Simulation summary

Compound	Symmetry	System	Functional	Result
BaMgCu2	R-3m	-	r²SCAN	E_hull 59 meV atom⁻¹; cohesive energy (E_coh) 2.92 eV per atom; density of states at the Fermi level 0.57 per eV per atom; bare electronic specific heat coefficient γ 5.40 mJ/(mol K²); calculated density 4.83 g/cc
cubic cobalt monogermanide (CoGe)	-	-	PBEsol+DMFT	linear specific heat coefficient γ 1.698 mJ/(mol K²)
NiVF₆	R-3	-	r2SCAN+U, quasi-harmonic to first order, at constant pressure, with the electrons' part, if any	heat capacity at constant pressure at room temperature (r2SCAN+U) 164.8 J/(mol K)
Au5SnSi	P4/mmm	-	r²SCAN	E_hull 71 meV atom⁻¹; cohesive energy (E_coh) 3.56 eV per atom; density of states at the Fermi level 0.33 per eV per atom; bare electronic specific heat coefficient γ 5.39 mJ/(mol K²); calculated density 14.49 g/cc; ΔH_f (incl. SOC) 0.019 eV per atom
LaMg₂ZnP₃	P6₃/mmc	-	r²SCAN	lattice vibrational entropy at 50 K 18.2 J/(mol K); lattice vibrational entropy at 100 K 60.9 J/(mol K); lattice vibrational entropy at 200 K 142.8 J/(mol K); lattice vibrational entropy at 298 K 203.7 J/(mol K); lattice vibrational entropy at 600 K 319.2 J/(mol K); lattice vibrational entropy at 1000 K 406.7 J/(mol K)
AlCr4S8	F-43m	-	r²SCAN	E_hull 21 meV atom⁻¹; cohesive energy (E_coh) 4.20 eV per atom; density of states at the Fermi level 0.70 per eV per atom; bare electronic specific heat coefficient γ 21.3 mJ/(mol K²); calculated density 3.39 g/cc
Fe₂InSi	P4/mmm	-	PBEsol+DMFT	linear specific heat coefficient γ 27.748 mJ/(mol K²)
Ce₄UO₁₀	I4/m	-	r2SCAN+U	E_hull 7 meV atom⁻¹; density of states at the Fermi level 0.51 per eV per atom; bare electronic specific heat coefficient γ 18.0 mJ/(mol K²); calculated density 7.86 g/cc; N(E_F) with SOC 0.56 per eV per atom
Y3MnFe8	R3m	-	r²SCAN	E_hull 91 meV atom⁻¹; cohesive energy (E_coh) 4.34 eV per atom; density of states at the Fermi level 1.09 per eV per atom; bare electronic specific heat coefficient γ 31.0 mJ/(mol K²); calculated density 6.74 g/cc
B2 CoGa	-	P = 9 GPa	PBEsol	linear CTE α_avg (300 K) 9.374 10⁻⁶/K; Grüneisen parameter at room temperature 1.957; C_P(T = 300 K) 47.10 J/(mol K); absolute entropy at 298.15 K 54.36 J/(mol K)
Bi₅Al₃Cl₁₂	R-3c	-	r2SCAN+rVV10	lattice vibrational entropy at 50 K 194 J/(mol K); lattice vibrational entropy at 100 K 392 J/(mol K); lattice vibrational entropy at 200 K 658 J/(mol K); lattice vibrational entropy at 298 K 834 J/(mol K); lattice vibrational entropy at 600 K 1166 J/(mol K); lattice vibrational entropy at 1000 K 1418 J/(mol K)
Ag₄AsSe₄Cl	P4/n	-	self-consistent phonons (a learned potential corrected by r2SCAN, on DFT's structure as the potential relaxed it when warm)	anharmonicity score at 600 K for classical nuclei from SCPH with an r²SCAN-corrected ML potential 0.45; lowest cell-doubling ω_static (SCPH, 600 K, r2SCAN-corrected MLP) 17 1/cm; static frequency of the lowest Γ-point optical phonon at 600 K from SCPH with an r2SCAN-corrected potential 31 1/cm; lowest static phonon frequency in the supercell at 600 K (SCPH, r2SCAN-corrected potential) 17 1/cm; vibrational entropy at 600 K from SCPH with an r2SCAN-corrected machine-learning potential 609 J/(mol K)
WMnMoAl	F-43m	on the lattice of WMnFeAl	PBEsol+DMFT	linear specific heat coefficient γ 13.480 mJ/(mol K²)
MgPd7	Fm-3m	-	r²SCAN	E_hull 0.0 meV atom⁻¹; cohesive energy (E_coh) 4.06 eV per atom; density of states at the Fermi level 1.52 per eV per atom; bare electronic specific heat coefficient γ 28.64 mJ/(mol K²); calculated density 10.65 g/cc
La2Zn4InGa3	P-4m2	-	r²SCAN	E_hull 17 meV atom⁻¹; cohesive energy (E_coh) 3.02 eV per atom; density of states at the Fermi level 0.28 per eV per atom; bare electronic specific heat coefficient γ 6.6 mJ/(mol K²); calculated density 7.08 g/cc
SrRu2Ge2	I4/mmm	-	PBEsol+DMFT	linear specific heat coefficient γ 5.405 mJ/(mol K²)